Calculated properties

At the the Bethe-Salpeter equation (on r²SCAN's bands) level, Cs2PbF6 (P63mc) (gap: HSE06) shows a Bethe-Salpeter binding energy Eb of the first singlet exciton of 2.823 eV, an energy of the first bright exciton relative to the lowest singlet exciton of 489 meV, a total oscillator strength of the lowest bright exciton of 0.45 per nm³, an oscillator strength of the first bright exciton along its strongest polarization direction of 1.3 per nm³ and an energy of the lowest singlet exciton relative to the lowest triplet of 689.7 meV.